Ag2C [Fm-3m] by DFT (PBEsol) -> cell volume (Z = 4) 169.7 Å³
Hf2GeSiO8 [I-4] by r2SCAN meta-GGA -> cell volume 238.8 Å³, number of formula units Z 2
K1 Li2 P1 [R3m] by DFT-LDA -> cell volume (hexagonal axes) 268.0 Å³, number of atoms in the cell 12, volume per atom 22.34 Å³
Cd2PtSSe2 [P-3m1] by PET-OMAD-S (machine-learned potential) -> cell volume 119.8 Å³, number of atoms in the cell 6